## Cr₃Ta₂Ge (R3̄m)
r2SCAN results
distance between nearest chromium atoms: 2.42 angstrom
Cr–Ge nearest-neighbor distance: 2.48 angstrom
Ta–Ge nearest-neighbor distance: 2.85 angstrom